r2SCAN meta-GGA predicts that L10 CuAu has a volume of the unit cell of 29.06 Å³, a number of atoms in the cell of 2 and a volume per atom of 14.53 Å³.

PET-OMat-S (machine-learned potential) predicts that tetragonal Zr4CuPdAs6 [I-42m] has a volume of the unit cell of 454.9 Å³ and a number of atoms in the cell of 24.

r2SCAN meta-GGA gives Ti3C2Si [P63/mmc] a volume of the unit cell of 144.5 Å³, a number of atoms in the cell of 12 and a volume per atom of 12.04 Å³.

PET-OMat-S (machine-learned potential) gives Fe4CoNi5 [P4/mmm] a volume of the unit cell of 111.2 Å³ and a number of formula units Z of 1.

DFT (PBEsol) predicts that tetragonal SnSi2 [I4/mmm] has a volume of the unit cell of 112.2 Å³ and a number of formula units Z of 2.

r2SCAN meta-GGA gives NiPtOCl2 [C2/c] a volume of the unit cell (20 atoms) of 369.0 Å³.

MACE-MPA-0 (machine-learned potential) predicts that Ga5PBi2Sb2 [R3m] has a volume of the unit cell (hexagonal axes) of 872.3 Å³ and a number of formula units Z of 3.

MACE-MPA-0 (machine-learned potential) predicts that anatase TiO2 has a volume of the unit cell of 141.7 Å³ and a number of atoms in the cell of 12.

vdW-DF3-opt1 predicts that rhombohedral Sc2YGaN4 [R3m] has a volume of the unit cell (hexagonal axes) of 277.3 Å³, a number of atoms in the cell of 24 and a volume per atom of 11.55 Å³.

Stillinger-Weber (force field) predicts that trigonal Cd2SSe [P3m1] has a volume of the unit cell of 209.8 Å³ and a number of formula units Z of 2.

SevenNet-0 (machine-learned potential) predicts that cubic VRu2Zn [Fm-3m] has a volume of the unit cell of 218.2 Å³ and a number of formula units Z of 4.

r²SCAN+rVV10 predicts that tetragonal RbK3Cl4 [I4/m] has a volume of the unit cell of 2134 Å³ and a number of formula units Z of 8.

r²SCAN+rVV10 predicts that trigonal HgScIO6 [P312] has a volume of the unit cell (9 atoms) of 117.5 Å³.

SCAN predicts that trigonal La3Sb2Se [P-3m1] has a volume of the unit cell (6 atoms) of 195.8 Å³.

r2SCAN meta-GGA gives cubic Fe9Co4Si3 [Fm-3m] a volume of the unit cell of 1421 Å³ and a number of atoms in the cell of 128.

DFT (PBEsol) gives trigonal Zr2H3Se [P-3m1] a volume of the unit cell (12 atoms) of 150.8 Å³.